Simulation summary

We ran PBEsol on NaSnO3 (P4mm, no. 99) and found that its cell volume is 74.15 Å³, its number of formula units Z is 1 and its volume per atom is 14.83 Å³.
When BaPb2TeO6 (R3, no. 146) is calculated with r²SCANh, the unit cell volume (hexagonal axes) is 477.6 Å³, the number of formula units Z is 3 and the volume per atom is 15.92 Å³.
We ran r²SCAN on In4AlNP4 (R3m, no. 160) and found that its cell volume (hexagonal axes, 30 atoms) is 677.1 Å³.
When rock-salt LaSe is calculated with PBE, the volume of the unit cell is 227.6 Å³ and the number of formula units Z is 4.
We ran MACE-MPA-0 (machine-learned potential) on ScZnAlO4 (R3m) and found that its volume of the unit cell (hexagonal axes, Z = 3) is 234.0 Å³.
We ran HSE06 on Zr3IrRhNiAl3 (P-6) and found that its unit cell volume (9 atoms) is 149.9 Å³.
When Cd3In2Se6 (P-3m1, no. 164) is calculated with r²SCAN+rVV10, the unit cell volume (11 atoms) is 312.5 Å³.
We ran r²SCAN on LiCuZrS3 (P21/m, no. 11) and found that its unit cell volume is 208.6 Å³ and its number of formula units Z is 2.
We ran PBE on zinc-blende CdS (F-43m, no. 216) and found that its volume of the unit cell is 209.6 Å³ and its number of atoms in the cell is 8.
When InAlP2 (P-4m2) is calculated with PBEsol, the cell volume is 91.00 Å³ and the number of formula units Z is 1.
We ran rSCAN on YBO3 (R-3c) and found that its volume of the conventional unit cell (hexagonal axes) is 354.5 Å³ and its number of atoms in the cell is 30.
When Cd5SeTe4 (R-3m) is calculated with PBEsol, the cell volume (hexagonal axes, 30 atoms) is 780.3 Å³.
We ran PBEsol on CaPbGe2O6 (P4/mmm, no. 123) and found that its unit cell volume (10 atoms) is 109.0 Å³.
When Ta2WAu (Ama2, no. 40) is calculated with EAM (force field), the unit cell volume (Z = 4) is 290.3 Å³.
We ran OFR2 on B2NP (Pmn21, no. 31) and found that its unit-cell volume (8 atoms) is 69.82 Å³ and its volume per atom is 8.727 Å³.
When TiBi (P63/mmc, no. 194) is calculated with PBEsol, the volume of the unit cell is 92.46 Å³ and the number of formula units Z is 2.